| Crystal | Space group | System | Method | Remark | ω_max(Γ) [1/cm] |
|---|---|---|---|---|---|
| tetragonal ordered InP0.8Sb0.2 | No. 119 | - | PET-OMat-S (machine-learned potential) | without LO-TO splitting | 300 |
| tetragonal CuIn2 | No. 140 | at the lattice parameters of AgIn2 | DFT-PBEsol | without LO-TO splitting | 118 |
| NiAs-type AuSn | - | - | RPBE | without LO-TO splitting | 149 |
| NiCu2Al | F-43m | - | DFT-PBEsol | without LO-TO splitting | 316 |
| ScInN2 | P4/mmm | - | DFT-r2SCAN | without LO-TO splitting | 523 |
| layered LiRhO2 | - | uniaxially strained by +0.8% along [11-20] | PET-OMat-S (machine-learned potential) | without LO-TO splitting | 494 |
| monoclinic Hg3S2Se | No. 5 | - | MACE-MPA-0+D3(BJ) (machine-learned potential) | without LO-TO splitting | 319 |
| hexagonal Lu | No. 194 | - | DFT-PBE | without LO-TO splitting | 125 |
| monoclinic NbPO5 | No. 10 | - | DFT-r2SCAN | without LO-TO splitting | 1272 |
| cubic TaMo | No. 221 | at the lattice parameters of WMo | DFT-r2SCAN | without LO-TO splitting | 248 |
| PbMgSe2 | P3m1 | - | r2SCAN+rVV10 | without LO-TO splitting | 285 |
| γ-TiCu | - | - | PET-OMAD-S (machine-learned potential) | without LO-TO splitting | 304 |